DFT results

At the r2SCAN level, monoclinic RhMgLi2O4 in P2/m, #10 shows a number of 4d electrons per rhodium atom in filled states of 7.0, a mean energy of the filled rhodium 4d states measured from the Fermi level of -3.42 eV, a number of 2p electrons per oxygen atom in filled states of 5.1 and a mean energy of the filled oxygen 2p states measured from the Fermi level of -3.51 eV. According to MACE-MPA-0 (machine-learned potential), cubic Zn4WTi in F-43m, #216 has a longitudinal acoustic velocity (polycrystalline average) of 5.415 km/s, a speed of sound (shear waves, polycrystal) of 2.857 km/s and a Debye temperature from elastic wave velocities of 392.8 K. At the r²SCAN shifted to the HSE06 gap level, monoclinic CuBiTeO6 in P2/c, #13 shows a static refractive index n(0) of 2.26, an electronic contribution to the dielectric constant of 5.12, a n(589 nm) of 2.96, a double refraction at long wavelengths of 0.291, a double refraction for 589 nm light of 0.713 and a direct absorption edge (α = 1 μm⁻¹) of 1.92 eV. At the r2SCAN level, orthorhombic Cu2Sr3BaO6 in Pmm2, #25 shows a heat of formation of -2.3 eV per atom. At the LDA level, trigonal Cu2Ni(0001) in P-3m1, #164 (film thickness 6.1 Å) shows a density of states N(E) averaged over approximately EF ± 0.2 eV of 0.691 states/eV per atom. At the r2SCAN level, orthorhombic In3AuLa2 in Pmm2, #25 shows a net μ_spin (SOC) of 0.38 μB per formula unit. At the r2SCAN level, orthorhombic AlGa2Y in Pnma, #62 shows a number of 4d electrons per yttrium atom in filled states of 2.1, a mean energy of the filled yttrium 4d states measured from the Fermi level of -2.48 eV, a number of 4s electrons per gallium atom in filled states of 1.0, a mean energy of the filled gallium 4s states measured from the Fermi level of -7.38 eV, a number of 4p electrons per gallium atom in filled states of 2.3 and a mean energy of the filled gallium 4p states measured from the Fermi level of -3.45 eV. At the r²SCAN+rVV10 shifted to the HSE06 gap level, K2PmScSe4 in P2/m shows an index of refraction at 589 nm for light polarized perpendicular to the ab-plane of 2.39, a refractive index along the b axis at 589 nm of 2.63 and a na(589 nm) of 2.64. At the r2SCAN level, monoclinic Pu3NpK4O12 in C2/m, #12 shows a distance between the nearest neptunium and oxygen atoms of 2.06 Å, a distance between the nearest plutonium and oxygen atoms of 2.07 Å and a distance between the nearest potassium and oxygen atoms of 2.92 Å. At the r²SCAN + spin-orbit coupling level, orthorhombic SnZnAsP in I2_12_12_1, #24 shows a valence-band ΔSO of 0.20 eV, a magnitude of the valence-band spin splitting of 0.00 meV, a k-linear spin-splitting coefficient of the valence band of 0.07 eV Å, a spin splitting of the conduction band of 0.00 meV and a conduction-band spin-splitting coefficient α of 0.07 eV Å. According to r²SCAN+rVV10, VTe4Br in C2/c has a magnitude of CQ(Br) of 137 MHz and a highest pure quadrupole resonance frequency of bromine of 68.4 MHz. According to r2SCAN, Ti3TaN4 in Pm-3m (at 300 K) (remark: metallic, and in good metals electrons carry most of the heat; the lattice part leaves out scattering by electrons, so may be too high) has an electronic thermal conductivity LσT at room temperature (Wiedemann–Franz) of 31 W/mK, a lattice contribution to the thermal conductivity of 26 W/mK, a kL (no isotope scattering) of 30 W/mK, a lattice thermal conductivity at a grain size of 100 nm of 14 W/mK, a thermal diffusivity α (lattice only) of 8.1 mm²/s, a volumetric heat capacity at constant volume of 3.20 MJ/(m³ K) and an anharmonic phonon linewidth as a percentage of phonon frequency (weighted by heat capacity) of 0.76. According to r2SCAN, monoclinic Zr2USr3N6 in C2/m, #12 has a N_4d(EF) of Sr in states/(eV·Sr atom) of 0.31, a N_6d(EF) of U in states/(eV·U atom) of 0.12, a N_5f(EF) of U in states/(eV·U atom) of 0.58, a N_4d(EF) of Zr in states/(eV·Zr atom) of 0.41 and a N_2p(EF) of N in states/(eV·N atom) of 0.031. According to r2SCAN, orthorhombic V3BaNS4 in Pmmn, #59 has a largest local moment of 1.59 μ_B, a μ0M of 0.00 T and a ferromagnetic stabilization energy relative to the lowest competing magnetic order of -34 meV per magnetic atom. According to evGW@r²SCAN, Ga5N2P2As in Imm2 (+1% uniaxial strain along [010]) has a calculated lowest direct bandgap of 1.612 eV. At the r²SCAN+rVV10 level, amorphous La46Hf40Sc14 oxide (remark: a learned potential made the glass) shows a mean Born effective charge (BEC) on hafnium atoms of 4.85 e, a mean Born effective charge (BEC) on lanthanum atoms of 4.18 e, a mean Born effective charge (BEC) on oxygen atoms of -2.58 e and a mean Born effective charge (BEC) on scandium atoms of 3.65 e.